Calculated properties

[SevenNet-l3i5 (machine-learned potential)] SrCa3Al6O13 (R3m): volume of the conventional unit cell (hexagonal axes, 69 atoms) = 1073 Å³, volume per atom = 15.55 Å³
[r2SCAN+rVV10] NaZn2GaTe4 (#121): volume of the conventional unit cell = 491.2 Å³, number of atoms in the cell = 16
[PBE] Co5Ru3Si2Ge2 (#25): volume of the conventional unit cell = 147.8 Å³, number of formula units Z = 1
[PET-OMat-S (machine-learned potential)] Fe4Pt3Pd (#12): volume of the conventional unit cell = 207.3 Å³, number of formula units Z = 2
[r2SCAN+rVV10] wurtzite AlP (#186): volume of the conventional unit cell (Z = 2) = 81.57 Å³
[HSE06] LaLuN2 (R-3m): volume of the conventional unit cell (hexagonal axes, 12 atoms) = 190.3 Å³
[HSE06] Sb2O3 (Fd-3m): volume of the conventional unit cell = 1517 Å³, number of formula units Z = 16
[r2SCAN] Rb2NaBiF6 (#14): volume of the conventional unit cell = 361.2 Å³, number of atoms in the cell = 20, volume per atom = 18.06 Å³
[PBEsol] Fe2CoPd (#123): volume of the conventional unit cell = 48.83 Å³, number of formula units Z = 1, volume per atom = 12.21 Å³
[r2SCAN+U] K2AgCeBr6 (#14): volume of the conventional unit cell (Z = 2) = 672.2 Å³
[r2SCAN] Na3LiNiSn4O12 (P2/m): volume of the conventional unit cell = 271.5 Å³, number of formula units Z = 1
[r2SCAN] PrCd3O5 (#63): volume of the conventional unit cell (Z = 4) = 495.4 Å³
[r2SCAN] GdCoIn5 (#123): volume of the conventional unit cell = 155.3 Å³, number of atoms in the cell = 7
[HSE06] Pb2AlTaO6 (#225): volume of the conventional unit cell (40 atoms) = 481.5 Å³, volume per atom = 12.04 Å³
[PBEsol] MgCd2WN4 (#121): volume of the conventional unit cell = 228.6 Å³, number of formula units Z = 2
[r2SCAN] rock-salt LaN (#225): volume of the conventional unit cell = 148.8 Å³, number of formula units Z = 4